[r2SCAN+rVV10] monoclinic La₆P₂SeS₃ (space group C2/m): principal component of the electric field gradient at the phosphorus site = 0.34 ×10²¹ V/m², EFG asymmetry (P) = 0.39, principal component of the electric field gradient at the selenium site = -1.02 ×10²¹ V/m², EFG asymmetry (Se) = 0.95
[r2SCAN+rVV10] tetragonal YZrBi (space group P4/nmm): principal component of the electric field gradient at the yttrium site = -4.47 ×10²¹ V/m², EFG asymmetry (Y) = 0.00, principal component of the electric field gradient at the zirconium site = 3.15 ×10²¹ V/m², EFG asymmetry (Zr) = 0.00, Zr NQCC (absolute value) = 13.4 MHz, frequency of the uppermost Zr NQR line = 4.02 MHz
[r2SCAN+rVV10] CsScGe2Br8 (space group P-3): principal component of the electric field gradient at the cesium site = -3.40 ×10²¹ V/m², EFG asymmetry (Cs) = 0.00, Cs NQCC (absolute value) = 0.282 MHz, frequency of the uppermost Cs NQR line = 0.060 MHz, principal component of the electric field gradient at the scandium site = 0.102 ×10²¹ V/m², EFG asymmetry (Sc) = 0.00
[r2SCAN meta-GGA] cubic Mn₄P₆N₁₂S (space group I4̄3m): principal component of the electric field gradient at the manganese site = -2.60 ×10²¹ V/m², EFG asymmetry (Mn) = 0.03, Mn NQCC (absolute value) = 20.8 MHz, frequency of the uppermost Mn NQR line = 6.23 MHz, principal component of the electric field gradient at the phosphorus site = -0.99 ×10²¹ V/m², EFG asymmetry (P) = 0.02
[r2SCAN meta-GGA] tetragonal Y₂MnPt₉ (space group P4/mmm): principal component of the electric field gradient at the yttrium site = -0.21 ×10²¹ V/m², EFG asymmetry (Y) = 0.00, principal component of the electric field gradient at the manganese site = -0.27 ×10²¹ V/m², EFG asymmetry (Mn) = 0.00, Mn NQCC (absolute value) = 2.17 MHz, frequency of the uppermost Mn NQR line = 0.651 MHz
[r2SCAN meta-GGA] tetragonal Sc₂MgPd₂ (space group P4/mbm): principal component of the electric field gradient at the scandium site = 2.07 ×10²¹ V/m², EFG asymmetry (Sc) = 0.06, Sc NQCC (absolute value) = 11.0 MHz, frequency of the uppermost Sc NQR line = 2.35 MHz, principal component of the electric field gradient at the magnesium site = 1.74 ×10²¹ V/m², EFG asymmetry (Mg) = 0.00
[r2SCAN meta-GGA] MgGeAs2 (space group I-42d): principal component of the electric field gradient at the magnesium site = 0.90 ×10²¹ V/m², EFG asymmetry (Mg) = 0.00, Mg NQCC (absolute value) = 4.31 MHz, frequency of the uppermost Mg NQR line = 1.29 MHz, principal component of the electric field gradient at the germanium site = 0.62 ×10²¹ V/m², EFG asymmetry (Ge) = 0.00
[r2SCAN meta-GGA] orthorhombic SrY₂TiN₄ (space group Cmcm): principal component of the electric field gradient at the strontium site = -3.77 ×10²¹ V/m², EFG asymmetry (Sr) = 0.65, Sr NQCC (absolute value) = 27.8 MHz, frequency of the uppermost Sr NQR line = 4.47 MHz, principal component of the electric field gradient at the yttrium site = 3.47 ×10²¹ V/m², EFG asymmetry (Y) = 0.23
[r2SCAN meta-GGA] monoclinic CsDyMo₂O₈ (space group P2/c): principal component of the electric field gradient at the cesium site = 7.19 ×10²¹ V/m², EFG asymmetry (Cs) = 0.40, Cs NQCC (absolute value) = 0.596 MHz, frequency of the uppermost Cs NQR line = 0.126 MHz, principal component of the electric field gradient at the molybdenum site = -8.09 ×10²¹ V/m², EFG asymmetry (Mo) = 0.43
[r2SCAN meta-GGA] Sr4Th3ZrN8 (space group R-3m): principal component of the electric field gradient at the thorium site = 41.3 ×10²¹ V/m², EFG asymmetry (Th) = 0.23, Th NQCC (absolute value) = 3107 MHz, frequency of the uppermost Th NQR line = 923 MHz, principal component of the electric field gradient at the zirconium site = 3.17 ×10²¹ V/m², EFG asymmetry (Zr) = 0.00
[r2SCAN meta-GGA] Y3IrPtIn3 (space group P-6): principal component of the electric field gradient at the yttrium site = 7.59 ×10²¹ V/m², EFG asymmetry (Y) = 0.08, principal component of the electric field gradient at the indium site = -10.2 ×10²¹ V/m², EFG asymmetry (In) = 0.62, In NQCC (absolute value) = 190 MHz, frequency of the uppermost In NQR line = 30.6 MHz
[r2SCAN meta-GGA] MgGa2F6 (space group C2/c): principal component of the electric field gradient at the magnesium site = -1.33 ×10²¹ V/m², EFG asymmetry (Mg) = 0.78, Mg NQCC (absolute value) = 6.41 MHz, frequency of the uppermost Mg NQR line = 1.76 MHz, principal component of the electric field gradient at the gallium site = -10.3 ×10²¹ V/m², EFG asymmetry (Ga) = 0.52